DFT results

- Ca1 Mg2 Mo1 N4 [Pmn2_1]: r²SCAN static relative permittivity 10.2
- Sn1 Te3 [P4/mmm]: r²SCAN+rVV10 elastic constant C11 72.1 GPa, elastic constant C12 60.9 GPa, elastic constant C13 19.0 GPa, elastic constant C33 110 GPa, elastic constant C44 2.6 GPa, elastic constant C66 49.9 GPa
- Au1 Ba3 Zn3 [C2/m]: r²SCAN shortest Au–Zn bond length 2.69 Å, shortest Zn–Zn distance 2.79 Å, shortest Ba–Zn bond length 3.32 Å
- Cu2 Ga2 Se3 Te1 [C2], absolute temperature 300 K: r²SCAN frequency at which the normalised accumulated lattice thermal conductivity reaches 50% 31 1/cm, frequency at which the normalised accumulated lattice thermal conductivity reaches 90% 73 1/cm